DFT results

1. Y2Pd2Sn (P4/mbm): r2SCAN unscreened plasma energy of free electrons 4.18 eV, least unscreened plasma energy over polarisations 3.41 eV, lowest plasmon 12.30 eV, sunlight absorbed by an opaque piece 43 %, daylight through a 10 nm film 28 %, width of hyperbolic range 0.00 eV
2. Si2N2O (Cmc21), +3% biaxial strain in the (001) plane: B1WC theoretical smallest direct gap 6.094 eV
3. ZnBe3Te4 (P-43m): r2SCAN shifted to the HSE06 gap with spin–orbit coupling direct absorption at 589 nm 0.00 per μm, efficiency of an ideal solar cell 0.5 μm thick by direct absorption 5.3 %
4. AgHg2InSe3S (Cm): HISS+SOC volume 27.3 Å³/atom
5. Ag5Cu2F12 (C2/m): r2SCAN elastic constant (C44) 10.6 GPa, elastic constant (C55) 11.1 GPa, elastic constant (C66) 22.0 GPa, elastic constant (C15) 11.0 GPa, elastic constant (C25) 3.6 GPa, elastic constant (C35) 0.3 GPa
6. InRh5S8 (F-43m), at a temperature of 600 K: r2SCAN frequency below which heat is carried in 100 nm grains (50%) 64 cm-1, frequency below which heat is carried in 100 nm grains (90%) 170 cm-1
7. KSrAs (P4/nmm): DD-RSH-CAM onset of strong absorption (10 per μm) 2.642 eV, reflectance at 589 nm 21.60 %, refractive index at 589 nm 2.736, extinction coefficient at 589 nm 0.026, refractive index at 193 nm 1.028, extinction coefficient at 193 nm 1.350
8. Sr3PdGa3Ge2 (P-62m): r2SCAN field gradient Vzz (Sr) 2.94 ×10²¹ V/m², field gradient's asymmetry (Sr) 0.20, quadrupole coupling size (Sr) 21.7 MHz, highest NQR line (Sr) 3.60 MHz, field gradient Vzz (Pd) -4.62 ×10²¹ V/m², field gradient's asymmetry (Pd) 0.00